{"compound": "AgGaPH", "space_group": "P3m1", "system": "on the lattice of KGaPH", "method": "PBEsol", "remark": "without LO-TO splitting", "highest-frequency Γ mode without LO–TO splitting [cm-1]": 1532}
{"compound": "Zn3Ag4MgCa2", "space_group": "P-4m2, no. 115", "method": "r²SCAN", "real dielectric function ε1(633 nm)": -18, "ε2 at 633 nm": 8.3}